Simulation summary

Calculations on orthorhombic Y$_3$Ni$_6$Zn$_5$ (Immm) with r2SCANh yield a magnetic moment of 0.58 μB per formula unit.
With DFT (r2SCAN), we obtain for W4CuGa2 (I4/mmm) a magnetic moment of 0.00 μB per formula unit.
Calculations on rhombohedral Nb$_3$V$_3$Ga$_2$ (R32) with DFT (PBE) (remark: doubtful; another spin order may be lower) yield a magnetic moment of 0.98 μB per formula unit.
With SOGGA11, we obtain for hexagonal Mo$_3$VS$_8$ (P-6m2) (remark: doubtful: the run may have ended in a false, metastable or unconverged electronic or spin state) a magnetic moment of 0.00 μB per formula unit.
Calculations on Y2CoGe2 (C2/m) with DFT (r2SCAN) yield a magnetic moment of 0.49 μB per formula unit.
Calculations on tetragonal Co$_2$B (I4/mcm) with optB88-vdW yield a magnetic moment of 1.69 μB per formula unit.
With DFT (r2SCAN), we obtain for Li2CuO2 (Immm) a magnetic moment of 0.00 μB per formula unit.
Calculations on hexagonal RbBeP (P6$_3$/mmc) with r2SCAN+rVV10 yield a magnetic moment of 0.00 μB per formula unit.
With r2SCAN+rVV10, we obtain for KMgAs (P4/nmm) a magnetic moment of 0.00 μB per formula unit.
With r2SCAN+rVV10, we obtain for rhombohedral ScAlCO (R-3m) a magnetic moment of 0.00 μB per formula unit.
With DFT (r2SCAN), we obtain for Cu2SbAsTe2 (Pmn21) a magnetic moment of 0.00 μB per formula unit.
With r2SCAN+U, we obtain for GdY3Fe4O12 (Pm) a magnetic moment of 7.0 μB per formula unit.
With r2SCAN+rVV10, we obtain for CaAl2O(BO3)2 (R32) a magnetic moment of 0.00 μB per formula unit.
Calculations on SiOF2 (Pnma) with r2SCAN+rVV10 yield a magnetic moment of 0.00 μB per formula unit.
With DFT (r2SCAN), we obtain for trigonal Hf$_3$CuCo$_2$ (P-3m1) (remark: another spin order may be lower) a magnetic moment of 1.35 μB per formula unit.
Calculations on orthorhombic CsCu$_2$VS$_4$ (P222$_1$) with r2SCAN+rVV10 yield a magnetic moment of 0.00 μB per formula unit.
With hybrid DFT (HSE06), we obtain for monoclinic Na$_3$LiMn$_2$Br$_4$Cl$_4$ (Pm) (remark: another spin order may be lower) a magnetic moment of 10.00 μB per formula unit.
Calculations on hexagonal Ti$_3$Pd$_2$PtIn$_3$ (P-62m) with v2-sregTM (remark: another spin order may be lower) yield a magnetic moment of 1.77 μB per formula unit.
With DFT (r2SCAN), we obtain for orthorhombic TaFeSi (Pnma) a magnetic moment of 0.00 μB per formula unit.
Calculations on tetragonal BaNi$_2$Si$_2$O$_7$ (I4/mmm) with DFT (r2SCAN) (remark: not the ground state) yield a magnetic moment of 4.00 μB per formula unit.
With DFT (r2SCAN), we obtain for monoclinic V$_2$WO$_8$ (Cm) a magnetic moment of 0.00 μB per formula unit.
Calculations on orthorhombic ZrTaN$_3$ (Pba2) with DFT (r2SCAN) yield a magnetic moment of 0.00 μB per formula unit.
Calculations on tetragonal VCo$_2$Al$_3$ (P4/mmm) with DFT (r2SCAN) yield a magnetic moment of 0.00 μB per formula unit.
Calculations on cubic VRh (Pm-3m) with DFT (r2SCAN) yield a magnetic moment of 1.96 μB per formula unit.
Calculations on tetragonal Pd$_2$AuTl (I4/mmm) with DFT (r2SCAN) yield a magnetic moment of 0.00 μB per formula unit.
With DFT (r2SCAN), we obtain for LaMnFeGe2 (Cmme) a magnetic moment of 0.00 μB per formula unit.
With DFT (r2SCAN), we obtain for rhombohedral Ti$_6$C$_5$Sb (R3m) a magnetic moment of 0.00 μB per formula unit.
With DFT (r2SCAN), we obtain for tetragonal NbV$_2$Pd$_9$ (P4/mmm) a magnetic moment of 3.64 μB per formula unit.
With DFT (r2SCAN), we obtain for rhombohedral Ba$_3$Mn$_2$O$_6$ (R-3c) (remark: another spin order may be lower) a magnetic moment of 2.00 μB per formula unit.
With DFT (r2SCAN), we obtain for HfTaCo2H6 (Amm2) a magnetic moment of 0.00 μB per formula unit.
With DFT (r2SCAN), we obtain for monoclinic Zn$_2$Al$_2$Se$_5$ (P2$_1$) a magnetic moment of 0.00 μB per formula unit.
Calculations on trigonal AlSi$_{29}$C$_{29}$N (P31m) with DFT (r2SCAN) yield a magnetic moment of 0.00 μB per formula unit.